antiperovskite Ca3SnO (space group Pm-3m), uniaxial strain ε = -1.5% along [111]
functional: HSE
remark: doubtful
calculated E_gap: 0.4 eV

monoclinic dibarium trisilicate (space group P21)
functional: r²SCAN
remark: signs depend on the cell's orientation
EO coefficient r32: 0.00 pm/V
EO coefficient r52: 0.00 pm/V

CaPb7Zr4Ti4O24 (space group Fmm2), (110) surface
functional: r²SCAN
surface energy σ: 0.9 J/m2

orthorhombic CoPt2 (space group Pnma)
functional: r²SCAN
atomisation energy per atom: 5.49 eV per atom
mass per unit volume: 17.65 g/cm^3
SOC-corrected formation energy: -0.111 eV per atom

brookite (titanium(IV) oxide), O vacancy diffusion, ion charge: -2, path: the easiest
functional: HSE06 on a learned potential's paths
migration energy ΔEm: 1.36 eV

rhombohedral Ag3AuTeSe (space group R3), (0001) in-plane biaxial strain of -1.6%
functional: HSE
frequency of the lowest Γ-point optical mode (negative values denote imaginary frequencies): 47.49 cm^-1

film of Fm-3m SnTe(110) on I-42d CuGaSe2(110)
functional: r2SCAN+rVV10 with HSE06 band edges
Ev(film) - Ev(substrate): 0.720 eV
Ec(film) - Ec(substrate): -0.390 eV

Sr2RhSi3 (space group Fmmm)
functional: r²SCAN
width of the hyperbolic region: 0.30 eV
average interband dielectric loss factor ε″ over the 800–2500 nm band: 24

trigonal La9Mg3Co2 (space group P-3m1)
functional: r²SCAN
mean atomic volume: 33 Å³ per atom

Li4Y3USe8 (space group R-3m)
functional: r²SCAN
mh (∥ ab): 16 m_0
hole mass parallel to the c-axis: 44 m_0

glassy Si0.42La0.35Al0.23O1.374N0.224
functional: HSE
remark: a learned potential made the glass
calculated Eg (with band tails): 4.428 eV

hexagonal ScCrC2 (space group P63/mmc), double counting: fixed, bands: pbesol, kelvin: 600
functional: PBEsol+DMFT at 600 K with a fixed double counting
share of the density of states projected onto magnetic ions at the poorer gap edge in dynamical mean-field theory (0 if there is no gap or a wide band sets it): 0.00 %

orthorhombic CH4AgClN2S (space group Pbca)
functional: HSE
calculated smallest direct band-gap energy Eg,dir: 4.03 eV
calculated band gap with SOC: 3.91 eV

orthorhombic NbNi2Al8 (space group Immm), (100) in-plane biaxial strain of +4.5%
functional: r2SCAN+rVV10
calculated E_gap: 0.0 eV

Li3Ce3PuS8 (space group R-3m)
functional: r²SCAN
magnitude of ms(Ce) with SOC: 0.85 μ_B
magnitude of ms(Pu) with SOC: 4.11 μ_B
total spin moment (SOC included): 6.82 μB per formula unit

rhombohedral AgScS2 (space group R3m)
functional: r²SCAN
electron effective mass: 0.84 m_0